DFT results

r2SCAN meta-GGA gives post-perovskite MgSiO3 a unit cell volume (20 atoms) of 162.1 Å³.